Within DFT (r2SCAN), Ag2 Ca1 Ga1 [Pnma] is found to have a formation energy of -0.33 eV per atom. Ca5 N2 S1 Se1 [Cm] was studied in SevenNet-0+D3(BJ) (machine-learned potential), where its formation energy equals -1.46 eV per atom. Within r2SCAN+rVV10, Br1 Se1 Tl3 [C2/m] is found to have a formation energy of -0.58 eV per atom. N13 Nb12 [I-4m2] was studied in DFT (r2SCAN), where its formation energy equals -1.28 eV per atom. Within r2SCAN+rVV10, F4 Ra1 Sn1 [P4/nmm] is found to have a formation energy of -3.35 eV per atom. Within PET-MAD-S 1.6 (machine-learned potential), Cd4 Mg1 S3 Se2 [R3m] is found to have a formation energy of -0.96 eV per atom. C1 N5 Ta6 [Amm2] was studied in DFT (r2SCAN), where its formation energy equals -1.23 eV per atom. Ba1 Pt1 Sn2 [Cmcm] was studied in DFT (r2SCAN), where its formation energy equals -0.82 eV per atom. N4 Nb2 Ta1 V1 [Pmm2] was studied in hybrid DFT (HSE06), where its formation energy equals -1.25 eV per atom. Ba2 Mn1 O4 [Pna21] was studied in r2SCAN+U, where its formation energy equals -2.56 eV per atom. Within DFT (r2SCAN), In2 Nb2 O7 [P1] is found to have a formation energy of -2.23 eV per atom. Within rSCAN, RbMgP [P4/nmm] is found to have a formation energy of -0.77 eV per atom. Hf2 S4 Se2 Sn1 [P3m1] was studied in vdW-DF-C09 (remark: doubtful: it includes the strain energy of another functional's geometry), where its formation energy equals -1.31 eV per atom. Within WC, Al2 As1 Ga1 In1 P3 [Pm] (remark: doubtful: it includes the strain energy of another functional's geometry) is found to have a formation energy of -0.42 eV per atom. Within DFT (r2SCAN), Sr3Al2VO9 [P-3m1] is found to have a formation energy of -3.04 eV per atom. Within r2SCAN+rVV10, Be16 Mg4 S3 Se17 [P-4m2] is found to have a formation energy of -1.05 eV per atom. Within r2SCAN+rVV10, I8 Ra1 Rb6 [Fm-3m] is found to have a formation energy of -1.75 eV per atom. Within r2SCAN+rVV10, C2H8N2O3 [Pna21] is found to have a formation energy of -0.36 eV per atom. Within DFT (r2SCAN), In3 Nb1 Ti4 [Cmmm] is found to have a formation energy of -0.23 eV per atom. Within hybrid DFT (HSE06), O2 Sr2 Te2 Zr1 [I4/mmm] is found to have a formation energy of -2.42 eV per atom. Within rev-vdW-DF2, SrGeTeO6 [P312] (remark: doubtful: it includes the strain energy of another functional's geometry) is found to have a formation energy of -1.97 eV per atom. C8H3BrS3 [P21/c] was studied in r2SCAN+rVV10, where its formation energy equals 0.18 eV per atom. O1 Te1 Zr1 [P4/nmm] was studied in r2SCAN+D3(BJ), where its formation energy equals -2.40 eV per atom. C4H4O5N [P-1] was studied in r2SCAN+rVV10, where its formation energy equals -0.78 eV per atom.